First-principles data

Mn5FeO12 (C2/m)
functional: r2SCAN+U+rVV10
Curie point temperature: 77 K
mean-field transition temperature TMF: 135 K
Weiss temperature θW: 122 K
magnon energy bandwidth: 41 meV
spin stiffness D: 25 meV Å²
exchange constant A: 0.90 pJ/m

Cs3Cr2Cl7 (I4/mmm)
functional: r2SCAN
Curie point temperature: 379 K
mean-field transition temperature TMF: 681 K
Weiss temperature θW: 681 K

MnPaReO6 (P-31c)
functional: r2SCAN
Curie point temperature: 249 K
mean-field transition temperature TMF: 339 K
Weiss temperature θW: -195 K
magnon energy bandwidth: 115 meV

Ti4Mn3Pt (Pmmm)
functional: r2SCAN
Curie point temperature: 521 K
mean-field transition temperature TMF: 622 K
Weiss temperature θW: 619 K

Ni2FeS4 (Fd-3m)
functional: r2SCAN
Curie point temperature: 847 K
mean-field transition temperature TMF: 986 K
Weiss temperature θW: 986 K

FeRhF6 (P-31c)
functional: r2SCAN+U
Curie point temperature: 22 K
mean-field transition temperature TMF: 26 K
Weiss temperature θW: 26 K
magnon energy bandwidth: 3.6 meV
spin stiffness D: 14 meV Å²
exchange constant A: 0.31 pJ/m

La10Ga3Sb3 (P-62m)
functional: r2SCAN
Curie point temperature: 221 K
mean-field transition temperature TMF: 346 K
Weiss temperature θW: 327 K
magnon energy bandwidth: 678 meV

NbNi9In2 (P4/mmm)
functional: r2SCAN
Curie point temperature: 38 K
mean-field transition temperature TMF: 59 K
Weiss temperature θW: 56 K
magnon energy bandwidth: 269 meV